* Hf3Sn (Pm-3m): DFT-HSE06 unit-cell volume (4 atoms) 85.75 Å³